DFT results

| formula | symmetry | functional | result |
|---|---|---|---|
| (NO2)8Au(AsF6)7F6 | P-1, triclinic | r2SCAN+rVV10 | unit cell volume (80 atoms) 965.6 Å³; volume per atom 12.07 Å³ |
| Ca5In4Sn | P4/mmm, tetragonal | HSE06 | unit cell volume 287.3 Å³; number of atoms in the cell 10; volume per atom 28.73 Å³ |
| Fe2Pb3O8 | C2, monoclinic | PBE+U | unit cell volume (26 atoms) 414.2 Å³; volume per atom 15.93 Å³ |
| SrNdAlO4 | I4mm | r2SCAN+rVV10 | unit cell volume (Z = 2) 171.4 Å³ |
| AlBNSb | Pmm2, orthorhombic | r2SCAN | unit cell volume 57.98 Å³; number of formula units Z 1 |
| Ru3Co | P63/mmc | vdW-DF3-opt1 | unit cell volume (Z = 2) 100.8 Å³; volume per atom 12.60 Å³ |
| La3Hg2Sn4 | C2/m, monoclinic | r2SCAN+rVV10 | unit cell volume (18 atoms) 523.3 Å³; volume per atom 29.07 Å³ |
| Ag2SnSSe2 | Cmc2_1, orthorhombic | PET-OMat-S (machine-learned potential) | unit cell volume (24 atoms) 656.7 Å³ |
| Hf6N2O | P-31m | HISS | unit cell volume 137.4 Å³; number of atoms in the cell 9; volume per atom 15.27 Å³ |
| MgRhGa | P-62m, hexagonal | r2SCAN | unit cell volume (9 atoms) 145.5 Å³; volume per atom 16.17 Å³ |
| Hf2VAl3 | R-3m, rhombohedral | r2SCAN | unit cell volume (hexagonal axes, Z = 3) 312.1 Å³ |
| TaVC2 | P4/mmm, tetragonal | PBEsol | unit cell volume (Z = 1) 40.10 Å³; volume per atom 10.02 Å³ |